Calculations on Ba₂ZnSeO₆ [No. 225] with mBEEF yield an E_f of -1.95 eV atom⁻¹.
With DFT-r2SCAN, we obtain for Mg₂Pt₂In [No. 127] an E_f of -0.71 eV atom⁻¹.
Calculations on RbYMnWO₆ [No. 4] with r2SCAN+U+rVV10 yield an E_f of -2.68 eV atom⁻¹.
With DFT-r2SCAN, we obtain for Ba2MoWO8 [I-4] (1 + 1 superlattice) an E_f of -2.84 eV atom⁻¹.
Calculations on Sr₄HfO₆ [No. 167] with DFT-r2SCAN yield an E_f of -3.22 eV atom⁻¹.
With DFT-HSE06, we obtain for W₃Al₂Si₄ [No. 5] (remark: doubtful: it includes the strain energy of another functional's geometry) an E_f of -0.31 eV atom⁻¹.
With DFT-r2SCAN, we obtain for Cu₂Pt₃ [No. 164] an E_f of 0.10 eV atom⁻¹.
Calculations on Ba₂CuAgSb₂ [No. 187] (1 + 1 superlattice) with SOGGA yield an E_f of -0.71 eV atom⁻¹.
Calculations on BaGa₂B₂O₇ [No. 63] with r2SCAN+rVV10 (remark: doubtful: it includes the strain energy of another functional's geometry) yield an E_f of -2.63 eV atom⁻¹.
With DFT-r2SCAN, we obtain for NiNp₃O₁₀ [No. 2] an E_f of -2.74 eV atom⁻¹.
Calculations on Y₂Ni₃B₆ [No. 65] with DFT-r2SCAN yield an E_f of -0.61 eV atom⁻¹.
With rev-vdW-DF2, we obtain for Ti2Ge [P4/nmm] an E_f of -0.62 eV atom⁻¹.
Calculations on Zr₂Nb [No. 129] with DFT-r2SCAN yield an E_f of 0.07 eV atom⁻¹.
Calculations on In5Ge [Cmmm] with r2SCAN+SOC (remark: doubtful: it includes the strain energy of another functional's geometry) yield an E_f of 0.11 eV atom⁻¹.
Calculations on UW3N8 [Pm-3m] with DFT-PBEsol yield an E_f of -0.15 eV atom⁻¹.
Calculations on PbGe5P6 [Cm] with rMS-RPBEl (remark: doubtful: it includes the strain energy of another functional's geometry) yield an E_f of 0.11 eV atom⁻¹.
Calculations on KAc5Se8 [I-4] with r2SCAN+rVV10 yield an E_f of -2.33 eV atom⁻¹.
With SOGGA, we obtain for Ge2Sn5C [Pmm2] an E_f of 0.39 eV atom⁻¹.
Calculations on TmMgScCS2 [P3m1] with DFT-r2SCAN yield an E_f of -1.59 eV atom⁻¹.
Calculations on Ga₂BPAs₂ [No. 44] with DFT-r2SCAN yield an E_f of -0.25 eV atom⁻¹.
With DFT-r2SCAN, we obtain for Pd3Bi2Sb [Cmcm] an E_f of -0.34 eV atom⁻¹.
Calculations on ZrPtNi₃Pd [No. 9] with PET-OMat-S (machine-learned potential) yield an E_f of -0.47 eV atom⁻¹.
With SCAN+rVV10, we obtain for SnWMoS6 [Cm] an E_f of -0.58 eV atom⁻¹.
With DFT-r2SCAN, we obtain for Tb₃Ni₆Al₂ [No. 229] an E_f of -0.54 eV atom⁻¹.
With DFT-PBEsol, we obtain for Ni₄Ag₅ [No. 139] an E_f of 0.21 eV atom⁻¹.
With r2SCAN+U, we obtain for a chemically disordered alloy of MgVCrO₄ [No. 88] an E_f of -2.65 eV atom⁻¹.
Calculations on KLi₆RhO₆ [No. 166] with DFT-r2SCAN yield an E_f of -1.72 eV atom⁻¹.
With r2SCAN+U, we obtain for KFePtO₄ [No. 10] an E_f of -1.38 eV atom⁻¹.
With r2SCAN+U, we obtain for GdNi₇O₁₂ [No. 204] an E_f of -1.30 eV atom⁻¹.
Calculations on LiTlInI₃ [No. 11] with r2SCAN+rVV10 yield an E_f of -0.82 eV atom⁻¹.
With DFT-r2SCAN, we obtain for Ti₈GeSi₇ [No. 2] an E_f of -0.77 eV atom⁻¹.
Calculations on Zn₂Hf₂S₅O [No. 1] with DFT-PBEsol yield an E_f of -1.39 eV atom⁻¹.